Computed values

With r²SCAN+rVV10, we obtain for In(101) on Ti-ended Ti2SnC(0001) (211 MAX structure) an interface separation energy of 3.13 J/m2, a work of adhesion Wad (at most 2γ_metal) of 1.03 J/m2, a contact angle (CA) of 0 degrees and an interfacial spacing d of 2.36 Å.